First-principles data

BBa₁₂Pd₂₃ (P3m1)
functional: r2SCAN meta-GGA
total magnetic moment: 0.00 μB/formula unit

TiRuIrO6 (P42nm)
functional: r2SCAN meta-GGA
total magnetic moment: 1.0 μB/formula unit

CCrSi₂WY₂ (Cm)
functional: r2SCAN meta-GGA
total magnetic moment: 0.67 μB/formula unit

Al₂O₉V₄ (P3̄c1)
functional: HSE06 hybrid DFT
remark: the magnetic order is undecided
total magnetic moment: 0.00 μB/formula unit

GaO₄Pt (I4₁md)
functional: r2SCAN meta-GGA
total magnetic moment: 1.00 μB/formula unit

Mg2Si5N8 (Cc)
functional: HSE06 hybrid DFT
total magnetic moment: 0.00 μB/formula unit

IrNi₂Si₄V₂ (P3m1)
functional: DFT-LDA
remark: another spin order may be lower
total magnetic moment: 1.30 μB/formula unit

Na4Co5S10 (C2/m)
functional: r2SCAN meta-GGA
total magnetic moment: 0.90 μB/formula unit